Calculated properties

Within r2SCAN, Y3ScIr4 (P4/mmm) is found to have a real part of the dielectric constant at a wavelength of 633 nm of -9.5 and an imaginary part of the relative permittivity at 633 nm of 11.

Within PET-OMat-S (machine-learned potential), La2ZnO2 (I4/mmm) is found to have a lowest zone-centre optic mode frequency (negative when imaginary) of 76.32 cm⁻¹.

Within r2SCAN, Rh3ZnC (Pm-3m) is found to have a computed bandgap energy of 0.00 eV.

Y4Ru2Pd (R-3m) was studied in r2SCAN, where its V_zz(Ru) equals -0.13 ×10²¹ V/m², its EFG asymmetry parameter η at the Ru site equals 0.00, its magnitude of the Ru quadrupole coupling constant equals 1.44 MHz, its highest ν_NQR(Ru) equals 0.433 MHz, its V_zz(Pd) equals 0.32 ×10²¹ V/m² and its EFG asymmetry parameter η at the Pd site equals 0.00.

Within PBEsol+DMFT at 600 K with a fixed double counting, YPd3S4 (Pm-3n) is found to have a magnetic-ion character at the poorer band edge in DMFT, set to 0 if gapless or if a wide band determines the gap of 0.00 %.

Within r2SCAN, Am2GeMoO8 (I-4) is found to have a magnitude of the Mo quadrupole coupling constant of 5.25 MHz and a highest ν_NQR(Mo) of 1.57 MHz.

Within HSE06+SOC, conduction electrons in Ag3AsS4 (silver thioarsenate) (Pmn21) is found to have a (S²σ/τ)_max at room temperature of 1.8 ×10¹⁰ W/(m K² s), a (S²σ/τ)_max at T = 600 K of 4.8 ×10¹⁰ W/(m K² s) and a (S²σ/τ)_max at T = 900 K of 9.1 ×10¹⁰ W/(m K² s).

Within r2SCAN, TiMnIr2 (P4/mmm) is found to have an imaginary part of the dielectric constant due to interband transitions at 3 eV of 29 and an imaginary part of the dielectric constant due to interband transitions at 5 eV of 11.

Within HSE06, Al4NPAs2 (P-42m) is found to have a C33 of 151.6 GPa, a C44 of 71.28 GPa, a ν_VRH of 0.260, an estimated Vickers hardness (empirical correlation) of 8.588 GPa, a longitudinal wave velocity of the polycrystalline aggregate of 7.167 km/s and a polycrystalline shear wave velocity of 4.079 km/s.

Within HSE06, VNbCN (P4/nmm) is found to have a N(E) within ~0.2 eV of E_F of 0.432 states/eV per atom.

Y6AgTe3Se2 (C2/m) was studied in r2SCAN+rVV10, where its C_abs/V of a small sphere in water (400–700 nm) equals 25 μm²/μm³ and its C_abs/V of a small sphere in water (700–1350 nm) equals 9.9 μm²/μm³.

Within r2SCAN+SOC, electrons in Bi2ZnZrO6 (R3) is found to have a (S²σ/τ)_max at room temperature of 9.8 ×10¹⁰ W/(m K² s), a (S²σ/τ)_max at T = 600 K of 22 ×10¹⁰ W/(m K² s) and a (S²σ/τ)_max at T = 900 K of 30 ×10¹⁰ W/(m K² s).

Within r2SCAN with HSE06 band edges, the Mo_V defect in CaV2O6 (calcium metavanadate) (C2/m) is found to have a zero-phonon line energy E_ZPL for capture of a hole by the defect with charge 0 of 3.32 eV, a relaxation energy for hole capture in charge state 0 of 0.48 eV, an average phonon energy for hole capture in charge state 0 of 92 meV, a lower-bound estimate of the Huang–Rhys parameter S for hole trapping in charge state 0 of 5.2, a classical energy barrier for hole capture by multiphonon emission at charge 0 of 4.22 eV and a peak photon energy emitted if hole capture by the 0 charge state is radiative of 2.84 eV.

Within r2SCAN, Ba3Pd2In (P21/c) is found to have a Fermi-level DOS projected onto Ba 5d orbitals (per eV per Ba atom) of 0.68, a Fermi-level DOS projected onto Pd 4d orbitals (per eV per Pd atom) of 0.16, a Fermi-level DOS projected onto In 5s orbitals (per eV per In atom) of 0.023 and a Fermi-level DOS projected onto In 5p orbitals (per eV per In atom) of 1.29.

The N_i defect in ordered In0.25Ga0.75N (P-43m) was studied in r2SCAN with HSE06 band edges (remark: further charges may be stable), where its (+3/+2) charge transition level below the CBM equals 2.10 eV, its (+2/+1) charge transition level above the VBM equals 0.71 eV, its (+2/+1) charge transition level below the CBM equals 1.44 eV, its (+1/0) charge transition level above the VBM equals 1.66 eV and its (+1/0) charge transition level below the CBM equals 0.49 eV.

Within r2SCAN, CsLuMo2O8 (P-3m1) is found to have a magnitude of the Lu quadrupole coupling constant of 472 MHz, a highest ν_NQR(Lu) of 101 MHz, a V_zz(Mo) of 1.93 ×10²¹ V/m², an EFG asymmetry parameter η at the Mo site of 0.00, a magnitude of the Mo quadrupole coupling constant of 1.03 MHz and a highest ν_NQR(Mo) of 0.308 MHz.

In3Al3P2Sb4 (P3m1) was studied in HISS, where its computed bandgap energy equals 0.49 eV.

Within r2SCAN+rVV10, Ag2HgPdCl6 (P-1) is found to have a nearest-neighbour bond length d(Pd–Cl) of 2.30 Å, a nearest-neighbour bond length d(Hg–Cl) of 2.36 Å and a nearest-neighbour bond length d(Ag–Cl) of 2.58 Å.

Within r2SCAN, C15 Laves phase BaPt2 is found to have an incompressibility of 116 GPa.

Electrons in Ta2O5 (Pmmn) was studied in HSE06+SOC, where its 600 K Seebeck coefficient when doped to 1e+18 carriers per cubic centimeter equals -616 μV K⁻¹, its 600 K Seebeck coefficient when doped to 1e+19 carriers per cubic centimeter equals -419 μV K⁻¹, its 600 K Seebeck coefficient when doped to 1e+20 carriers per cubic centimeter equals -230 μV K⁻¹ and its 600 K Seebeck coefficient when doped to 1e+21 carriers per cubic centimeter equals -88 μV K⁻¹.

Within HISS, CaPbF6 (calcium hexafluoroplumbate) (Fm-3m) (at 6 GPa) (remark: doubtful: the k-points may have missed a band edge, or a crossing of bands) is found to have a computed bandgap energy of 7.56 eV.

C26H20N2O8 (P-1) was studied in r2SCAN+rVV10, where its energy above the convex hull equals 191 meV/atom, its cohesive energy equals 5.30 eV per atom and its ρ_calc equals 1.56 g/cm^3.

NbPd8Cu2 (C2/m) was studied in r2SCAN, where its V_zz(Nb) equals -0.64 ×10²¹ V/m², its EFG asymmetry parameter η at the Nb site equals 0.19, its magnitude of the Nb quadrupole coupling constant equals 4.94 MHz, its highest ν_NQR(Nb) equals 0.821 MHz, its V_zz(Cu) equals -0.65 ×10²¹ V/m² and its EFG asymmetry parameter η at the Cu site equals 0.88.

C22H30N12NiO8 (P-1) was studied in r2SCAN+rVV10, where its mean Ni Bader volume equals 8.8 Å³, its mean C Bader volume equals 8.9 Å³, its mean O Bader volume equals 17.4 Å³, its mean N Bader volume equals 12.3 Å³ and its mean H Bader volume equals 5.0 Å³.

Within r2SCAN+rVV10, K3Ag3MgBr8 (R-3m) is found to have a V/N of 29.7 Å³ per atom.

The neutral Va_Sc defect (site 1 of 2) in Sc4TiN5 (I4/mmm) (50-atom cell, from the pure elements) was studied in PBEsol, where its E_form equals 6.93 eV.

The (112) facet of CrAl3 (I4/mmm) was studied in r2SCAN, where its surface energy σ equals 1.34 J m-2.

amorphous Al90Ti10 oxide was studied in r2SCAN (remark: a learned potential made the glass), where its total dielectric constant (electronic + ionic) equals 10.170.

CsTlPbBr6 (P312) was studied in r2SCAN+rVV10, where its nearest-neighbour bond length d(Tl–Br) equals 2.77 Å, its nearest-neighbour bond length d(Pb–Br) equals 3.02 Å and its nearest-neighbour bond length d(Cs–Br) equals 3.55 Å.

Within r2SCAN+rVV10, C6H18CaN2O7 (C2/c) is found to have a mean Ca Bader volume of 11.9 Å³, a mean C Bader volume of 7.2 Å³, a mean O Bader volume of 17.0 Å³, a mean N Bader volume of 14.4 Å³ and a mean H Bader volume of 4.3 Å³.

TiNiCuIn (F-43m) was studied in r2SCAN, where its nearest-neighbour bond length d(Ni–In) equals 2.65 Å, its nearest-neighbour bond length d(Ti–Cu) equals 2.65 Å and its nearest-neighbour bond length d(Ti–Ni) equals 2.65 Å.

Within r2SCAN, Y3Au3Sb4 (I-43d) is found to have a highest polar LO phonon frequency of 169 cm⁻¹.